Simulation summary

Crystal & Space group & Functional & Elastic stiffness constant C13 [GPa] & Elastic stiffness constant C33 [GPa] & Elastic stiffness constant C44 [GPa] & Maximum atom-resolved spin moment [μ_B] & Poisson's ratio from the Hill-averaged bulk and shear moduli & Polycrystalline P-wave velocity [km s⁻¹] \\
\hline
Ni3Pd & I4/mmm & r²SCAN & 164.0 & 287.7 & 111.0 & 0.873 & 0.314 & 5.666 \\
TiNb2CN2 & P3m1 & GGA-PBEsol & 112.2 & 761.9 & 97.17 & 0.277 & 0.275 & 8.338 \\